Calculated properties

SrY2O4 (No. 62)
functional: r2SCAN meta-GGA
formation energy per atom: -3.63 eV atom⁻¹

CsSrH3 (No. 221)
functional: r²SCAN+rVV10
formation energy per atom: -0.50 eV atom⁻¹

BaTaN2 (P4/nmm)
functional: r2SCAN meta-GGA
formation energy per atom: -1.18 eV atom⁻¹

PbO (No. 31)
functional: optB86b-vdW
formation energy per atom: -1.17 eV atom⁻¹
experiment: PbO (P4/nmm): formation enthalpy -219.2 kJ/mol, or -1.136 eV/atom (red form)